{"compound": "rutile NiF2", "space_group": "P42/mnm", "system": "at 300 K", "method": "r²SCAN+U", "cubic anharmonic force as a percentage of the harmonic force at classical thermal displacements": 19, "100 × τ_4ph⁻¹/τ_total⁻¹ for heat-carrying modes": 9, "off-diagonal contribution to lattice thermal conductivity in percent": 1}
{"compound": "α-praseodymium metaborate", "system": "at 300 K", "method": "DFT-r2SCAN", "cubic anharmonic force as a percentage of the harmonic force at classical thermal displacements": 12, "100 × τ_4ph⁻¹/τ_total⁻¹ for heat-carrying modes": 10, "off-diagonal contribution to lattice thermal conductivity in percent": 7}
{"compound": "PdZnTeO6", "space_group": "P-31c, #163", "system": "at 300 K", "method": "DFT-r2SCAN", "cubic anharmonic force as a percentage of the harmonic force at classical thermal displacements": 13, "100 × τ_4ph⁻¹/τ_total⁻¹ for heat-carrying modes": 10, "off-diagonal contribution to lattice thermal conductivity in percent": 3}
{"compound": "InN", "space_group": "F-43m", "system": "at 600 K", "method": "DFT-r2SCAN", "cubic anharmonic force as a percentage of the harmonic force at classical thermal displacements": 25, "100 × τ_4ph⁻¹/τ_total⁻¹ for heat-carrying modes": 18, "off-diagonal contribution to lattice thermal conductivity in percent": 1}
{"compound": "bismuth selenoiodide (BiSeI)", "space_group": "Pnma, #62", "system": "at 600 K", "method": "r²SCAN+rVV10", "cubic anharmonic force as a percentage of the harmonic force at classical thermal displacements": 26, "100 × τ_4ph⁻¹/τ_total⁻¹ for heat-carrying modes": 22, "off-diagonal contribution to lattice thermal conductivity in percent": 17}
{"compound": "alpha-PtNa2O3", "system": "at 300 K", "method": "DFT-r2SCAN", "cubic anharmonic force as a percentage of the harmonic force at classical thermal displacements": 16, "100 × τ_4ph⁻¹/τ_total⁻¹ for heat-carrying modes": 10, "off-diagonal contribution to lattice thermal conductivity in percent": 4}
{"compound": "ScK3P2", "space_group": "Ibam, #72", "system": "at 600 K", "method": "r²SCAN+rVV10", "cubic anharmonic force as a percentage of the harmonic force at classical thermal displacements": 30, "100 × τ_4ph⁻¹/τ_total⁻¹ for heat-carrying modes": 21, "off-diagonal contribution to lattice thermal conductivity in percent": 31}
{"compound": "samarium arsenate (SmAsO4)", "space_group": "I4_1/amd, #141", "system": "at 300 K", "method": "DFT-r2SCAN", "cubic anharmonic force as a percentage of the harmonic force at classical thermal displacements": 15, "100 × τ_4ph⁻¹/τ_total⁻¹ for heat-carrying modes": 5, "off-diagonal contribution to lattice thermal conductivity in percent": 3}
{"compound": "chalcopyrite SnMgAs2", "system": "at 300 K", "method": "r²SCAN+rVV10", "cubic anharmonic force as a percentage of the harmonic force at classical thermal displacements": 19, "100 × τ_4ph⁻¹/τ_total⁻¹ for heat-carrying modes": 11, "off-diagonal contribution to lattice thermal conductivity in percent": 1}
{"compound": "CuZn2P2O8", "space_group": "P-1, #2", "system": "at 300 K", "method": "DFT-r2SCAN", "cubic anharmonic force as a percentage of the harmonic force at classical thermal displacements": 14, "100 × τ_4ph⁻¹/τ_total⁻¹ for heat-carrying modes": 7, "off-diagonal contribution to lattice thermal conductivity in percent": 4}
{"compound": "Zr3Rb2OF12", "space_group": "R-3m, #166", "system": "at 300 K", "method": "DFT-r2SCAN", "cubic anharmonic force as a percentage of the harmonic force at classical thermal displacements": 16, "100 × τ_4ph⁻¹/τ_total⁻¹ for heat-carrying modes": 10, "off-diagonal contribution to lattice thermal conductivity in percent": 32}
{"compound": "BaYCuTe2Se", "space_group": "Cmcm", "system": "at 300 K", "method": "r²SCAN+rVV10", "cubic anharmonic force as a percentage of the harmonic force at classical thermal displacements": 21, "100 × τ_4ph⁻¹/τ_total⁻¹ for heat-carrying modes": 11, "off-diagonal contribution to lattice thermal conductivity in percent": 9}